Calculated properties

| Crystal | Space group | Functional | Result |
|---|---|---|---|
| Co$_{3}$Si$_{2}$ | R$\bar{3}$m | DFT-PBEsol | volume of the conventional unit cell (hexagonal axes) 345.8 Å³; number of formula units Z 6; volume per atom 11.53 Å³ |
| S$_{3}$Zr | P2$_{1}$/m | r2SCAN+D4 | unit cell volume 168.9 Å³; number of atoms in the cell 8 |